| Crystal | Symmetry | Method | Result |
|---|---|---|---|
| bcc elemental tin | - | GGA-PBE | unit cell volume 56.98 Å³; number of atoms in the cell 2 |
| Cs2Au2Zn2TeSe3 | Cm | HSE | unit cell volume 633.2 Å³; number of formula units Z 2 |
| Ir<sub>3</sub>LaSi<sub>2</sub> | No. 191 | PET-MAD-S 1.6 (machine-learned potential) | unit cell volume 101.1 Å³; number of atoms in the cell 6 |
| CuF<sub>8</sub>Li<sub>5</sub> | No. 166 | r²SCAN | unit cell volume (hexagonal axes) 407.8 Å³; number of formula units Z 3 |
| GaGePt<sub>2</sub>Sr<sub>2</sub> | No. 99 | optB88-vdW | unit cell volume (6 atoms) 148.0 Å³; volume per atom 24.66 Å³ |
| BrHgI | No. 115 | PBE+D3(BJ) | unit cell volume 219.0 Å³; number of formula units Z 2 |
| Zn3Ta2O8 | C2/c | r²SCAN | unit cell volume 636.5 Å³; number of atoms in the cell 52 |
| L10 NiFe | P4/mmm | PET-OMat-S (machine-learned potential) | unit cell volume 22.39 Å³; number of atoms in the cell 2; volume per atom 11.19 Å³ |
| CuIn<sub>2</sub>NaTe<sub>5</sub>Zn | No. 19 | r²SCAN | unit cell volume (40 atoms) 1239 Å³; volume per atom 30.98 Å³ |
| NiRhIr | Imm2 | r²SCAN | unit cell volume (6 atoms) 77.22 Å³; volume per atom 12.87 Å³ |
| silicon ditelluride | No. 14 | r²SCAN+rVV10 | unit cell volume (48 atoms) 1721 Å³; volume per atom 35.86 Å³ |
| FeP<sub>2</sub>W | No. 194 | r²SCAN | unit cell volume (Z = 2) 107.4 Å³; volume per atom 13.43 Å³ |
| HfZn<sub>3</sub> | No. 221 | r²SCAN | unit cell volume (Z = 1) 63.88 Å³; volume per atom 15.97 Å³ |
| ordered Ga<sub>0.5</sub>Al<sub>0.5</sub>P<sub>0.75</sub>As<sub>0.25</sub> | No. 8 | GGA-PBE | unit cell volume 344.4 Å³; number of atoms in the cell 16; volume per atom 21.52 Å³ |
| aluminum monophosphide | No. 184 | r²SCAN | unit cell volume (24 atoms) 606.5 Å³ |
| Cl<sub>4</sub>CuFe | No. 112 | r²SCAN+U | unit cell volume (Z = 2) 298.1 Å³; volume per atom 24.84 Å³ |
| wurtzite gallium monoarsenide | - | GGA-PBEsol | unit cell volume (Z = 2) 90.72 Å³ |
| BiPd | No. 36 | r²SCAN | unit cell volume 686.4 Å³; number of atoms in the cell 32 |
| NbSi<sub>4</sub>Ti | No. 12 | MACE-MPA-0 (machine-learned potential) | unit cell volume (Z = 4) 351.0 Å³; volume per atom 14.63 Å³ |
| FeNbRuSc | No. 216 | HSE | unit cell volume (16 atoms) 241.9 Å³; volume per atom 15.12 Å³ |
| NbRu<sub>2</sub>Ti | No. 225 | SevenNet-0 (machine-learned potential) | unit cell volume 247.0 Å³; number of formula units Z 4 |
| Nb<sub>3</sub>S<sub>8</sub>Ta | No. 187 | optB88-vdW | unit cell volume 240.0 Å³; number of formula units Z 1 |
| copper indium oxide | No. 99 | PBE+D3(BJ) | unit cell volume (Z = 1) 48.58 Å³; volume per atom 12.14 Å³ |
| Al3InN4 | Pmmm | PET-OMAD-S (machine-learned potential) | unit cell volume 75.85 Å³; number of formula units Z 1 |